Task: estimate the r2SCAN meta-GGA result for TaIr (space group Pmma).
Answer: interband ε2 (3 eV) 22 and interband ε2 (5 eV) 15

Task: estimate the r2SCAN meta-GGA result for Ca2Ag5Au4 (space group Fmmm).
Answer: interband ε2 (3 eV) 4.3 and interband ε2 (5 eV) 4.1

Q: What does r2SCAN+rVV10 give for La₈As₃NSe₄ (space group R3̄m)?
A: The interband ε2 (3 eV) is 5.2 and the interband ε2 (5 eV) is 7.5.

Q: What does r2SCAN meta-GGA give for Ca₃AuN (space group Pnma)?
A: The interband ε2 (3 eV) is 6.6 and the interband ε2 (5 eV) is 4.5.

Q: What does r2SCAN meta-GGA give for Zr₂RhAs (space group Amm2)?
A: The interband ε2 (3 eV) is 16 and the interband ε2 (5 eV) is 10.

Q: What does r2SCAN meta-GGA give for TaMoAu (space group P2₁/m)?
A: The interband ε2 (3 eV) is 30 and the interband ε2 (5 eV) is 13.

Task: estimate the r2SCAN meta-GGA result for ZrIrSn (space group P6̄2c).
Answer: interband ε2 (0.5 eV) 24, interband ε2 (0.75 eV) 16, interband ε2 (1 eV) 22, interband ε2 (1.25 eV) 24, interband ε2 (1.5 eV) 19 and interband ε2 (2 eV) 25

Q: What does r2SCAN meta-GGA give for MgIn₂GaSn₂ (space group Ibam)?
A: The interband ε2 (0.5 eV) is 110, the interband ε2 (0.75 eV) is 92, the interband ε2 (1 eV) is 82, the interband ε2 (1.25 eV) is 74, the interband ε2 (1.5 eV) is 53 and the interband ε2 (2 eV) is 31.

Q: What does r2SCAN meta-GGA give for MgNiIn₄ (space group Cmcm)?
A: The interband ε2 (0.5 eV) is 90, the interband ε2 (0.75 eV) is 81, the interband ε2 (1 eV) is 60, the interband ε2 (1.25 eV) is 47, the interband ε2 (1.5 eV) is 43 and the interband ε2 (2 eV) is 30.

Task: estimate the r2SCAN meta-GGA result for TaW6Mo (space group P4/mmm).
Answer: interband ε2 (0.5 eV) 40, interband ε2 (0.75 eV) 25, interband ε2 (1 eV) 25, interband ε2 (1.25 eV) 29, interband ε2 (1.5 eV) 30 and interband ε2 (2 eV) 25

Task: estimate the r2SCAN meta-GGA result for YRh4ZnIn2 (space group P4/mmm).
Answer: interband ε2 (0.5 eV) 25, interband ε2 (0.75 eV) 26, interband ε2 (1 eV) 25, interband ε2 (1.25 eV) 25, interband ε2 (1.5 eV) 25 and interband ε2 (2 eV) 21

Q: What does r2SCAN meta-GGA give for Zr₂VN₂ (space group C2/m)?
A: The interband ε2 (0.5 eV) is 43, the interband ε2 (0.75 eV) is 38, the interband ε2 (1 eV) is 38, the interband ε2 (1.25 eV) is 29, the interband ε2 (1.5 eV) is 21 and the interband ε2 (2 eV) is 19.

Q: What does r2SCAN meta-GGA give for Sr2AgAu3Sn4 (space group P-4m2)?
A: The interband ε2 (3 eV) is 12 and the interband ε2 (5 eV) is 5.4.

Task: estimate the r2SCAN+U result for MnNpO₄ (space group Cmmm).
Answer: interband ε2 (0.5 eV) 11, interband ε2 (0.75 eV) 9.6, interband ε2 (1 eV) 2.7, interband ε2 (1.25 eV) 1.3, interband ε2 (1.5 eV) 1.1 and interband ε2 (2 eV) 2.3

Q: What does r2SCAN meta-GGA give for SrPd₃B (space group I4mm)?
A: The interband ε2 (3 eV) is 13 and the interband ε2 (5 eV) is 5.0.

Task: estimate the r2SCAN meta-GGA result for Nb2Rh3Ir3 (space group Pmmm).
Answer: interband ε2 (3 eV) 38 and interband ε2 (5 eV) 10